PBEsol predicts that monoclinic Cu<sub>2</sub>SiS<sub>3</sub> (+1.2% uniaxial strain along [001]) (remark: doubtful) has an average high-frequency dielectric constant of 9.461 and a directionally averaged long-wavelength refractive index of 3.076.
r2SCAN predicts that tetragonal Zr<sub>2</sub>Pt<sub>2</sub>GaSb (space group I-42d, No. 122) (+0.8% uniaxial strain along [110]) (remark: doubtful) has an average high-frequency dielectric constant of 16.16 and a directionally averaged long-wavelength refractive index of 4.020.